First-principles data

Calculations on Ca<sub>3</sub>OsO<sub>6</sub> in P2<sub>1</sub>/c, No. 14 with r²SCAN yield a splitting between the top valence band and the next same-spin band of 0.00 eV.